Zn-doped GaAs (10^19.7 cm⁻³) grown at 1000 °C with an anion share of 0.6 by HSE (33% exact exchange) defect energies in mass action => log10 of the holes per cm³ 19.70, supersaturation -0.326 eV
Al-doped 4H-SiC (10^17.1 cm⁻³) grown at 1900 °C with an anion share of 1 by VASP (PBEsol with hybrid band edges) => log10 of the holes per cm³ 15.31, acceptor level 0.354 eV, log10 of the compensating charge per cm³ 13.85, log10 of the solubility per cm³ 19.97, supersaturation -1.86 eV
beryllium-doped BAs with a dopant concentration of 10^19.36 cm⁻³, annealed at 700 °C after growth at 800 °C, an anion share of 0 and a hydrogen partial pressure of 10^−1 bar by VASP (PBEsol with hybrid band edges) => log10 of the holes per cm³ 19.36, acceptor level 0.0474 eV, log10 of the solubility per cm³ 18.95, supersaturation 0.178 eV
In-doped Si (10^15.3 cm⁻³) grown at 1100 °C by VASP (PBEsol with hybrid band edges) => log10 of the holes per cm³ 15.29, acceptor level 0.0977 eV, log10 of the compensating charge per cm³ 12.22, supersaturation -0.539 eV
Ga-doped Ge (10^20.42 cm⁻³) grown at 700 °C by VASP (PBEsol) => log10 of the holes per cm³ 20.42, acceptor level 0.00790 eV
Be-doped BP (10^17.4 cm⁻³) grown at 1100 °C with an anion share of 0.8 by VASP (PBEsol with hybrid band edges) => log10 of the holes per cm³ 17.28, acceptor level 0.0792 eV, log10 of the solubility per cm³ 18.54, supersaturation -0.501 eV
Si, doped with 10^18.7 cm⁻³ B, grown at 900 °C by VASP (PBEsol) => log10 of the holes per cm³ 18.70, supersaturation -0.257 eV
ZnTe with 10% CdTe, doped with 10^16.7 cm⁻³ Na and 10^17.4 cm⁻³ O, grown at 700 °C with anion share 0 by VASP (PBEsol) => log10 of the holes per cm³ 17.00, acceptor level 0.0452 eV, log10 of the compensating charge per cm³ 14.05, log10 of the solubility per cm³ 18.05, supersaturation 0.648 eV
Cu-doped ZnTe (10^16.7 cm⁻³) grown at 925 °C with an anion share of 0.9 by our DFT code (r2SCAN) => log10 of the holes per cm³ 19.14, acceptor level 0.0873 eV, log10 of the compensating charge per cm³ 13.1, log10 of the solubility per cm³ 20.64, supersaturation -1.37 eV
CdTe, doped with 10^18 cm⁻³ Li, grown at 600 °C with anion share 0.2 by VASP (PBEsol with hybrid band edges) => log10 of the holes per cm³ 14.57, log10 of the compensating charge per cm³ 17.69, log10 of the solubility per cm³ 20.64, supersaturation -0.387 eV
GaSe, doped with 10^16.6 cm⁻³ Cd and 10^16 cm⁻³ O, grown at 575 °C with anion share 1 by our DFT code (r2SCAN) => log10 of the holes per cm³ 16.44, supersaturation -0.00538 eV
Ta-doped WSe₂ (10^19.4 cm⁻³) grown at 1100 °C with an anion share of 0.6 by VASP (PBEsol with hybrid band edges) => log10 of the holes per cm³ 18.40, acceptor level 0.158 eV, supersaturation -0.898 eV